Computed values

Within r2SCAN+D3(BJ), CSe2 in P42/mnm is found to have a conventional cell volume (Z = 2) of 184.0 Å³ and a volume per atom of 30.67 Å³.